Calculated properties

HfNb₆Ti in Cmmm, no. 65 | DFT (PBEsol) | wavenumber of the lowest-lying optical phonon at the Brillouin zone centre (negative if imaginary): 63.18 cm-1